Computed values

According to r2SCAN+rVV10, monoclinic F₄O₂ReTl₂ [C2/m, monoclinic] has a crystallographic density D_x of 8.17 g cm⁻³, an energy relative to competing phases of 29 meV/atom and an E_coh per atom of 4.44 eV per atom.

At the DFT-r2SCAN level, cubic Mn₇O₈ [Fm3̄m, cubic] shows a crystallographic density D_x of 5.11 g cm⁻³, an energy relative to competing phases of 62 meV/atom and an E_coh per atom of 4.95 eV per atom.

According to DFT-r2SCAN, MoSiC2 [P-4m2] has a crystallographic density D_x of 5.288 g cm⁻³, an average nearest-neighbour interatomic distance of 1.931 angstrom, a unit cell dimension a of 3.146 angstrom, a c-axis lattice parameter of 9.394 angstrom and a mean distance d_avg of the 4 nearest atoms from the Mo site of 2.028 angstrom.

At the rev-vdW-DF2 level, tetragonal BaH₄KNa [I4mm, tetragonal] shows a crystallographic density D_x of 2.70 g cm⁻³ and an energy relative to competing phases of 17 meV/atom.

At the DFT-r2SCAN level, GdAg2Ge2 [I4/mmm] shows a crystallographic density D_x of 8.69 g cm⁻³, an energy relative to competing phases of 10 meV/atom, an E_coh per atom of 3.90 eV per atom and an electronic DOS g(E_F) of 0.21 per eV per atom.

According to DFT-r2SCAN, orthorhombic CaF₆NaY [Imm2, orthorhombic] has a crystallographic density D_x of 3.71 g cm⁻³, an energy relative to competing phases of 25 meV/atom and an E_coh per atom of 5.47 eV per atom.

At the r2SCAN+U+rVV10 level, orthorhombic Cr₂H₃O₆V [P2₁2₁2₁, orthorhombic] shows a crystallographic density D_x of 4.44 g cm⁻³ and an energy relative to competing phases of -1 meV/atom.

At the DFT-PBEsol level, cubic CaH₆KPd₂ [Fm3̄m, cubic] shows a crystallographic density D_x of 4.86 g cm⁻³ and an electronic DOS g(E_F) of 0.15 per eV per atom.

According to DFT-r2SCAN, Tb2(O2)3 [R-3c] has a crystallographic density D_x of 7.37 g cm⁻³ and an energy relative to competing phases of 170 meV/atom.

According to DFT-r2SCAN, tetragonal CrIr₄V₂Zn [P4/mmm, tetragonal] has a crystallographic density D_x of 15.00 g cm⁻³, an energy relative to competing phases of 17 meV/atom, an E_coh per atom of 5.78 eV per atom and an electronic DOS g(E_F) of 0.49 per eV per atom.

At the DFT-r2SCAN level, cubic EuIr₂ [Fd3̄m, cubic] shows a crystallographic density D_x of 16.13 g cm⁻³, an energy relative to competing phases of -188 meV/atom, an E_coh per atom of 6.06 eV per atom and an electronic DOS g(E_F) of 1.42 per eV per atom.

According to DFT-r2SCAN, ice XI (H₂O) has a crystallographic density D_x of 0.98 g cm⁻³, an energy relative to competing phases of -351 meV/atom and an E_coh per atom of 3.55 eV per atom. As measured, it has a density of 0.92 g/cm³ (ice XI (orthorhombic)). As measured, H2O (ice, P63/mmc) has a cohesive energy of 977.22 kJ/mol (270 K, enthalpy of atomisation from thermochemical data).

According to DFT-r2SCAN, BaPt [Pm-3m] has a crystallographic density D_x of 9.84 g cm⁻³, an energy relative to competing phases of 110 meV/atom, an E_coh per atom of 4.64 eV per atom and an electronic DOS g(E_F) of 0.01 per eV per atom.

At the DFT-r2SCAN level, hexagonal Al₂HfNi₃ [P6₃/mmc, hexagonal] shows a crystallographic density D_x of 8.45 g cm⁻³, an E_coh per atom of 5.23 eV per atom and an electronic DOS g(E_F) of 0.55 per eV per atom.

According to DFT-r2SCAN, cubic F₂Zn [Fd3̄m, cubic] has a crystallographic density D_x of 2.06 g cm⁻³ and an E_coh per atom of 3.46 eV per atom. Experimentally, F2Zn (P42/mnm) has a cohesive energy of 3.63 eV per atom (heats of formation). Experimentally, F2Zn (tetragonal, P42/mnm) has a density of 4.84 g/cm³.

According to DFT-r2SCAN, orthorhombic AuC₃N₃Zn [Aem2, orthorhombic] has a crystallographic density D_x of 3.77 g cm⁻³, an energy relative to competing phases of 290 meV/atom and an E_coh per atom of 5.05 eV per atom.